Computed values

Task: estimate the MACE-MPA-0 (machine-learned potential) result for Ga3W (Pmm2).
Answer: lowest zone-center optical phonon frequency (negative if imaginary) 70.44 1/cm

Task: estimate the r²SCAN result for cesium uranyl chloride (C2/m) (+1.5% biaxial strain in the (010) plane).
Answer: lowest zone-center optical phonon frequency (negative if imaginary) 33.00 1/cm, direction-averaged optical dielectric constant 2.729 and polarization-averaged long-wavelength refractive index 1.652
As measured, unstrained Cs2UO2Cl4 (C2/m) has a refractive index of 1.608 (at 589 nm, least principal value).

Q: What does PET-MAD-S 1.6 (machine-learned potential) give for MoNb3W4 (Cm)?
A: The lowest zone-center optical phonon frequency (negative if imaginary) is 127.2 1/cm.

Q: What does BEEF-vdW give for Y2ScInN4 (P4/mmm) (-1.5% biaxial strain in the (001) plane)?
A: The lowest zone-center optical phonon frequency (negative if imaginary) is -211.7 1/cm.